Simulation summary

DyRuAsO in P4/nmm
functional: r²SCAN
electron–phonon coupling constant λ: 0.21
percentage of the electron-phonon coupling constant λ from the three lowest branches: 33 %
superconducting transition temperature neglecting 4f magnetic moments: 0.00 K
superconducting transition temperature from an anisotropic calculation without 4f moments: 0.00 K
γ (with electron-phonon mass enhancement): 2.7 mJ/(K² mol of formula units)
electronic density of states N(E_F) for both spin directions: 0.23 per eV per atom